1. monoclinic Sc2Zr3Ni2 (C2/m): GGA-PBEsol cell volume V (14 atoms) 266.7 Å³
2. orthorhombic CdCrO3 (Pnma): PBE+U unit-cell volume (20 atoms) 273.6 Å³
3. hexagonal Sc4ZnC2Pb (P-6m2): GGA-PBEsol conventional cell volume (Z = 1) 140.4 Å³, volume per atom 17.56 Å³
4. cubic SrNi4P12 (Im-3): r²SCAN unit-cell volume 496.4 Å³, number of formula units Z 2
5. monoclinic In2SnTe4 (C2/c): r²SCAN+rVV10 cell volume 963.5 Å³, number of formula units Z 4
6. tetragonal SrZnPF (P4/nmm): r²SCAN unit cell volume (8 atoms) 145.0 Å³
7. tetragonal MgCd2Te3 (I-4m2): LDA volume of the unit cell (Z = 2) 397.0 Å³
8. cubic Ag3SO4F (P-43m): r²SCAN unit cell volume (Z = 1) 124.6 Å³
9. monoclinic Al3GaP4 (Pm): GGA-PBEsol cell volume (8 atoms) 163.1 Å³
10. monoclinic Eu2SiO4 (P2_1): GGA-PBE unit cell volume 216.2 Å³, number of atoms in the cell 14
11. trigonal ZnMg5Se4Te2 (P3m1): r²SCAN unit-cell volume 334.9 Å³, number of formula units Z 1
12. orthorhombic LiHgCl3 (Cmc2_1): r²SCAN+rVV10 volume of the conventional unit cell (20 atoms) 471.4 Å³, volume per atom 23.57 Å³
13. cubic Er3InO (Pm-3m): MACE-MPA-0 (machine-learned potential) cell volume 109.0 Å³, number of formula units Z 1, volume per atom 21.80 Å³
14. orthorhombic NaCuSnO3 (Pnma): r²SCAN cell volume V 327.4 Å³, number of atoms in the cell 24
15. Y2Pd5Cu2Zn (P4/mbm): r²SCAN cell volume 330.6 Å³, number of formula units Z 2
16. orthorhombic SrIn2S4 (Pnma): r²SCAN+rVV10 unit cell volume (28 atoms) 624.7 Å³
17. trigonal AuInSb (P3m1): SevenNet-l3i5 (machine-learned potential) unit cell volume 79.06 Å³, number of atoms in the cell 3
18. tetragonal Sr3TiRuO7 (I4mm): SevenNet-0 (machine-learned potential) unit cell volume (Z = 2) 321.1 Å³
19. CoAl7 (Fm-3m): HSE (remark: doubtful: a missing or small moment may come from starting with too little spin, or none) conventional cell volume 472.3 Å³, number of atoms in the cell 32, volume per atom 14.76 Å³
20. cubic ZrMoZn4 (F-43m): HSE volume of the unit cell (24 atoms) 364.0 Å³
21. ZnScO (R-3): r²SCAN conventional cell volume (hexagonal axes) 3026 Å³, number of atoms in the cell 216
22. ilmenite-type ZnGeO3 (R-3): PET-MAD-S 1.6 (machine-learned potential) unit cell volume (hexagonal axes) 295.8 Å³, number of atoms in the cell 30
23. tetragonal CaMnSi (P4/nmm): r²SCAN volume of the unit cell (6 atoms) 124.4 Å³
24. tetragonal Cs2Hg6Te7 (P4_2nm): r²SCAN+rVV10 unit cell volume 1134 Å³, number of formula units Z 2
25. Ag3BrI2 (Imm2): PET-OMat-S (machine-learned potential) cell volume V (Z = 2) 416.4 Å³
26. cubic GdPd3B (Pm-3m): r²SCAN unit cell volume 80.05 Å³, number of atoms in the cell 5
27. half-Heusler LiZnAs (F-43m): r²SCANh conventional cell volume 205.9 Å³, number of formula units Z 4, volume per atom 17.16 Å³
28. WO3 (P4/nmm): GGA-PBEsol cell volume 111.7 Å³, number of formula units Z 2
29. tetragonal MnFePt3Ni3 (P-4m2): GGA-PBEsol unit cell volume 101.5 Å³, number of atoms in the cell 8, volume per atom 12.69 Å³
30. monoclinic Y2SnSe4 (C2/m): r²SCAN+rVV10 cell volume 406.6 Å³, number of atoms in the cell 14
31. orthorhombic Hg7O3Cl2 (Pbcm): LDA (remark: doubtful: it relaxed to a cell whose proportions differ from the given one's by over 8%) cell volume V 1006 Å³, number of formula units Z 4
32. rhombohedral W2TaVC4 (R-3m): SG4 unit cell volume (hexagonal axes) 241.5 Å³, number of atoms in the cell 24